{"formula": "Sr6AlIr2O12", "sg": "C2/m", "case": "at 600 K", "xc": "DFT (r2SCAN)", "ω at 50% κph accumulation [cm^-1]": 60, "ω at 90% κph accumulation [cm^-1]": 186}
{"formula": "Zr2CoNi", "sg": "P21/m", "xc": "DFT (r2SCAN)", "shortest Zr–X distance (X in the first shell) [angstrom]": 2.615, "longest center-to-vertex distance in the Zr coordination polyhedron [angstrom]": 2.798}
{"formula": "PbY6O12", "sg": "P-1, no. 2", "xc": "hybrid DFT (HSE06)", "largest sphere-integrated O moment magnitude [Bohr magnetons]": 0.46}
{"formula": "Hg0.3125Zn0.4375Cd0.25S/GaAs heterojunction on a (110) GaAs substrate", "xc": "HSE06 + SOC", "remark": "this method failed a lab check: barrier for electrons", "CBO (GaAs relative to Hg0.3125Zn0.4375Cd0.25S) [eV]": 0.638}
{"formula": "Ag2MnSnS4", "sg": "I-4, no. 82", "xc": "DFT (r2SCAN)", "hull distance [meV/atom]": 0.0, "cohesive energy of the solid [eV per atom]": 3.54, "mass per unit volume [g/cm^3]": 4.55, "DFT+SOC formation energy [eV per atom]": -0.531, "experiment": "Ag2MnSnS4 (orthorhombic): density 4.55 g/cm³ (from X-ray cell)"}
{"formula": "C13H16ClCuN3O3", "sg": "P-1, no. 2", "xc": "r²SCAN+rVV10", "hole mass mh at 10° off the b-axis [m₀]": 9.2, "hole effective mass at 8° from the a axis [m₀]": 24}
{"formula": "V2RuGa", "sg": "Immm, no. 71", "xc": "DFT (r2SCAN)", "absorptive part of the interband relative permittivity at 3 eV": 22, "absorptive part of the interband relative permittivity at 5 eV": 11}
{"formula": "Ba2SrCo2O6", "sg": "R-3m, no. 166", "xc": "r²SCAN+U shifted to the HSE06 gap", "long-wavelength index of refraction": 1.91, "electronic part of the relative permittivity (εel)": 3.66, "refractive index at 589 nm": 1.97, "long-wavelength birefringence": 0.204, "birefringence at 589 nm": 0.249, "Abbe coefficient": 20}
{"formula": "ErAlTeO6", "sg": "P-31c, no. 163", "xc": "DFT (r2SCAN)", "electron effective mass m* [m₀]": 0.57}
{"formula": "Na2Si3P3", "sg": "C2/m", "xc": "DFT (r2SCAN)", "formation energy [eV per atom]": -0.39}
{"formula": "Cd31SnSe24S8", "sg": "Cm", "xc": "HSEsol", "formation energy [eV per atom]": -0.70}
{"formula": "cubic CdSe(110) with a Mo3B2(110) overlayer, fit 2", "xc": "r²SCAN+rVV10", "shortest interatomic distance across the interface [angstrom]": 2.56, "interface dipole potential step ΔV [eV]": -0.156}